According to r²SCAN+rVV10, Sr₃LaGe₄O₁₂ (space group #229) has a minimum plasma frequency over polarization directions of 3.43 eV, a middle principal plasma frequency normalised by the highest of 1, an integrated solar absorptance A_sol of an optically flat surface of 61 %, a visible light transmittance of a film 10 nm thick of 98 %, a plasmonic figure of merit −ε′/ε″ at 633 nm of 0.00 and a reflectance at 633 nm of 0.00 %.

According to r²SCAN+rVV10, amorphous As16Se78Te6 (remark: a learned potential made the glass) has a harmonic specific heat at 100 K of 0.224 kJ/(kg K), a harmonic specific heat at 150 K of 0.261 kJ/(kg K), a harmonic specific heat at 200 K of 0.279 kJ/(kg K), a harmonic specific heat at 250 K of 0.288 kJ/(kg K), a harmonic specific heat at 300 K of 0.293 kJ/(kg K) and a harmonic specific heat at 400 K of 0.299 kJ/(kg K).

At the DFT-r2SCAN level, intermetallic Sc₂Ga₂Al (space group #43) shows a free-carrier plasma frequency of 3.26 eV, an RMS Fermi velocity of 3.35 ×10⁵ m/s, an interconnect figure of merit ρλ of 16.7 ×10⁻¹⁶ Ω m², a lowest free-carrier plasma energy of 2.39 eV, a Drude plasma energy (maximum over directions) of 3.81 eV and a resistivity × MFP along the best axis of 12.9 ×10⁻¹⁶ Ω m².

According to PET-OMAD-S (machine-learned potential), MgCdHgS₃ (magnesium cadmium mercury sulfide) (space group #115) (remark: without LO-TO splitting) has a highest Γ-point phonon frequency of 367 1/cm.

According to r²SCAN+rVV10, La₈GeTe₄S₃ (space group #166) has an average QTAIM charge of La of 1.53 e, an average QTAIM charge of Ge of -1.98 e, an average QTAIM charge of Te of -1.36 e and an average QTAIM charge of S of -1.60 e.

At the DFT-r2SCAN level, the (010) surface of La2SnO5 (space group Pnma) shows a specific surface energy of 0.96 J m⁻².

At the DFT-HSE06 level, intermetallic Au₃Ag (space group #25) shows a density of electronic states g(E) within roughly 0.4 eV on either side of the Fermi level of 0.226 states/eV per atom.

At the DFT-HSE06 level, FrCuF3 (space group P4/mbm) shows a maximum magnitude of the atomic-sphere moment μ(Cu) of 0.79 Bohr magnetons.

At the DFT-r2SCAN level, Pu₂Mo₃Si₄ (plutonium molybdenum silicide) (space group #14) shows a magnetization M of 1.06 μB/atom.

According to DFT-r2SCAN, Nd2Co2SiC (space group Immm) has an avg. spin mag. moment per Co (own + induced) of 0.70 Bohr magnetons.

At the DFT-PBEsol level, intermetallic ReNiSn (space group #216) shows a formation enthalpy of 0.53 eV atom⁻¹.

At the DFT (LDA) level, MgY2SnN4 (space group I-42m) shows a volume per atom of 15.8 A^3/atom.

At the r²SCAN, for the best-conducting or the mean polarisation level, ordered AuIn₀.₅Ga₀.₅ (space group #59) shows an energy of the first plasmon for the polarisation of highest conductivity or averaged over polarisations of 9.35 eV.

According to DFT-r2SCAN, intermetallic Y₃Sc₂Al₃ (space group #71) has a shear modulus of 40.1 GPa, a Young's modulus (Y) of 99.4 GPa, a Poisson's ratio of 0.24, a density of 3.81 g/cm³, a bulk modulus B of 63.7 GPa and a universal anisotropy index A^U of 2.4.

At the r²SCAN+rVV10 level, Sb₂Te₂S (space group #166) (remark: without LO-TO splitting) shows a highest Γ-point phonon frequency of 208 1/cm.

According to r²SCAN+U, MgNiSnO₄ (magnesium nickel tin oxide) (space group #74) has a T_N of 19 K, a T_MFA of 29 K, a Curie–Weiss temperature of -3.0 K, an energy width of the spin-wave spectrum of 15 meV, a largest spin-wave velocity of 2.7 km s⁻¹ and a minimum spin-wave velocity of 1.4 km s⁻¹.